compound; space group; theory; Tc (μ* = 0.10) [K]; Tc (μ* = 0.16) [K]
LaCuGe2; Cmcm, No. 63; DFT (r2SCAN); 0.51; 0.00
CaCu5-type SrCu5; P6/mmm, No. 191; DFT (r2SCAN); 0.00; 0.00